{"compound": "rhombohedral Pb2SSe", "space_group": "#166", "method": "DFT-PBEsol", "cell volume V (hexagonal axes) [Å³]": 324.2, "number of atoms in the cell": 12, "volume per atom [Å³]": 27.02}
{"compound": "rhombohedral Cs4BeAsP", "space_group": "#160", "method": "DFT-HSE06", "cell volume (hexagonal axes) [Å³]": 888.5, "number of formula units Z": 3, "volume per atom [Å³]": 42.31}
{"compound": "rhombohedral Pb4La4Ti7O24", "space_group": "#146", "method": "r2SCANh", "volume of the conventional unit cell (hexagonal axes) [Å³]": 1475, "number of atoms in the cell": 117, "volume per atom [Å³]": 12.61}
{"compound": "β-tellurium(VI) oxide", "method": "TM", "volume of the conventional unit cell (hexagonal axes, 24 atoms) [Å³]": 274.3}
{"compound": "cubic Ag4BrCl3", "space_group": "#215", "method": "GFN1-xTB (tight binding)", "volume of the unit cell [Å³]": 229.2, "number of formula units Z": 1, "volume per atom [Å³]": 28.65}
{"compound": "tetragonal NaPoSe2", "space_group": "#141", "method": "DFT-PBEsol", "cell volume V [Å³]": 424.3, "number of atoms in the cell": 16, "volume per atom [Å³]": 26.52}
{"compound": "rhombohedral BiSb3Sn4O14", "space_group": "#166", "method": "MACE-MPA-0+D3(BJ) (machine-learned potential)", "unit cell volume (hexagonal axes) [Å³]": 886.4, "number of formula units Z": 3, "volume per atom [Å³]": 13.43}
{"compound": "cubic Rb2BiNpO6", "space_group": "#225", "method": "DFT-r2SCAN", "cell volume (Z = 4) [Å³]": 664.4, "volume per atom [Å³]": 16.61}
{"compound": "BaWF6", "space_group": "Fm-3m", "method": "vdW-DF3-opt1", "unit cell volume [Å³]": 751.4, "number of formula units Z": 4}
{"compound": "monoclinic In4Pd6SnPb", "space_group": "#12", "method": "DFT-HSE06", "volume of the conventional unit cell (Z = 2) [Å³]": 435.1}
{"compound": "tetragonal CoNi4", "space_group": "#87", "method": "DFT-r2SCAN", "cell volume [Å³]": 105.4, "number of formula units Z": 2}
{"compound": "tetragonal Pt9Al2Sn", "space_group": "#123", "method": "DFT-r2SCAN", "unit cell volume [Å³]": 182.9, "number of atoms in the cell": 12}
{"compound": "hexagonal SrAgSn", "space_group": "#194", "method": "MACE-MPA-0 (machine-learned potential)", "unit-cell volume [Å³]": 172.6, "number of formula units Z": 2, "volume per atom [Å³]": 28.77}
{"compound": "tetragonal GST-124 (GeSb2Te4)", "space_group": "#119", "method": "DFT-PBE", "unit cell volume [Å³]": 450.5, "number of formula units Z": 2}
{"compound": "Ta4InPbC2", "space_group": "Amm2", "method": "DFT-PBEsol", "unit cell volume (Z = 2) [Å³]": 250.5, "volume per atom [Å³]": 15.66}
{"compound": "orthorhombic Pb3Sn2S5", "space_group": "#71", "method": "DFT-r2SCAN", "conventional cell volume (Z = 2) [Å³]": 516.9, "volume per atom [Å³]": 25.84}